## LaAlO3–YAlO3 heterointerface, pseudomorphic on YAlO3(001)
a dielectric-dependent hybrid with spin–orbit coupling results
band offset VBM(LaAlO3) − VBM(YAlO3): 0.398 eV
calculated E_g(LaAlO3): 5.054 eV
calculated E_g(YAlO3): 8.063 eV

## Ga0.375Al0.625N–Al0.9375In0.0625N heterointerface, pseudomorphic on Al0.9375In0.0625N(0001)
HSE06 with spin–orbit coupling results
remark: this method failed a lab check: barrier for holes
band offset VBM(Al0.625Ga0.375N) − VBM(In0.0625Al0.9375N): 0.128 eV

## Ca0.5Pb0.5Zr0.5Hf0.5O3–LaSc0.5Al0.5O3 heterointerface, pseudomorphic on KTaO3(001)
a dielectric-dependent hybrid with spin–orbit coupling results
band offset VBM(Ca0.5Pb0.5Zr0.5Hf0.5O3) − VBM(LaAl0.5Sc0.5O3): 1.04 eV
calculated E_g(Ca0.5Pb0.5Zr0.5Hf0.5O3): 4.44 eV
calculated E_g(LaSc0.5Al0.5O3): 6.23 eV

## KSb0.25Nb0.75O3–BaTiO3 heterointerface, pseudomorphic on SrTiO3(001)
a dielectric-dependent hybrid with spin–orbit coupling results
band offset VBM(KNb0.75Sb0.25O3) − VBM(BaTiO3): -0.685 eV
calculated E_g(KSb0.25Nb0.75O3): 3.339 eV
calculated E_g(BaTiO3): 3.203 eV

## Zn0.4375Mg0.5625Se0.3125Te0.6875–InAs0.25P0.4375Sb0.3125 heterointerface, pseudomorphic on GaSb(110)
HSE06 with spin–orbit coupling results
band offset VBM(Zn0.4375Mg0.5625Se0.3125Te0.6875) − VBM(InAs0.25P0.4375Sb0.3125): -0.827 eV
calculated E_g(Zn0.4375Mg0.5625Se0.3125Te0.6875): 2.307 eV

## MgSe0.5S0.5–In0.125Ga0.875As0.75P0.25 heterointerface, pseudomorphic on Ge(110)
HSE06 with spin–orbit coupling results
band offset VBM(MgS0.5Se0.5) − VBM(In0.125Ga0.875As0.75P0.25): -1.98 eV
calculated E_g(MgSe0.5S0.5): 3.84 eV
calculated E_g(In0.125Ga0.875As0.75P0.25): 1.38 eV

## β-Al1.5In0.5O3/β-Al0.25Ga1.75O3 on β-Al0.25Ga1.75O3(001)
a dielectric-dependent hybrid with spin–orbit coupling results
remark: this method failed a lab check: barrier for holes
band offset VBM(β-Al1.5In0.5O3) − VBM(β-Al0.25Ga1.75O3): -0.264 eV

## PbTiO3–CaHfO3 heterointerface, pseudomorphic on AgNbO3(001)
a dielectric-dependent hybrid with spin–orbit coupling results
band offset VBM(PbTiO3) − VBM(CaHfO3): 1.39 eV
calculated E_g(PbTiO3): 2.46 eV
calculated E_g(CaHfO3): 6.72 eV

## AlSb–Hg0.0625Zn0.8125Mg0.125Te heterointerface, pseudomorphic on AlSb(110)
HSE06 with spin–orbit coupling results
band offset VBM(AlSb) − VBM(Hg0.0625Zn0.8125Mg0.125Te): 0.469 eV
calculated E_g(AlSb): 1.54 eV
calculated E_g(Hg0.0625Zn0.8125Mg0.125Te): 1.82 eV

## Al0.0625Ga0.9375As0.5P0.0625Sb0.4375–MgSe0.9375S0.0625 heterointerface, pseudomorphic on InP(110)
HSE06 with spin–orbit coupling results
band offset VBM(Al0.0625Ga0.9375As0.5P0.0625Sb0.4375) − VBM(MgS0.0625Se0.9375): 2.376 eV
calculated E_g(Al0.0625Ga0.9375As0.5P0.0625Sb0.4375): 0.743 eV
calculated E_g(MgSe0.9375S0.0625): 3.556 eV

## Ga0.875Al0.125As–AlAs heterointerface, pseudomorphic on GaAs(001)
HSE06 with spin–orbit coupling results
band offset VBM(Al0.125Ga0.875As) − VBM(AlAs): 0.514 eV
calculated E_g(Ga0.875Al0.125As): 1.44 eV
calculated E_g(AlAs): 1.97 eV

## KNbO3/La0.5Bi0.5ScO3 on KNbO3(001)
a dielectric-dependent hybrid with spin–orbit coupling results
band offset VBM(KNbO3) − VBM(La0.5Bi0.5ScO3): -0.748 eV
calculated E_g(KNbO3): 2.889 eV
calculated E_g(La0.5Bi0.5ScO3): 3.820 eV

## BiLu0.25In0.75O3–KNbO3 heterointerface, pseudomorphic on KNbO3(001)
a dielectric-dependent hybrid with spin–orbit coupling results
band offset VBM(BiIn0.75Lu0.25O3) − VBM(KNbO3): 0.884 eV
calculated E_g(BiLu0.25In0.75O3): 3.603 eV
calculated E_g(KNbO3): 2.889 eV